First-principles data

Calculations on Ba2IrPtN in P4/mmm, #123 with r2SCAN+rVV10 yield a volume of 24.0 Å³/atom.